{"formula": "BaMg2Bi2", "sg": "Fmmm", "xc": "PET-OMAD-S (machine-learned potential)", "cell volume V (Z = 4) [Å³]": 631.0}
{"formula": "ScAl3N4", "sg": "P-43m", "xc": "SG4", "cell volume V [Å³]": 90.60, "number of formula units Z": 1}